Computed values

Q: What does r2SCAN meta-GGA give for Nb5N6 (#193)?
A: The resistivity–mean free path product is 18.7 10⁻¹⁶ Ω m², the product of bulk resistivity and mean free path along the most favourable axis is 15.6 10⁻¹⁶ Ω m², the resistivity times electron mean free path along the axis where the product is largest is 20.8 10⁻¹⁶ Ω m² and the signed spin polarisation of the current (majority +, minority −) is 0.00 %.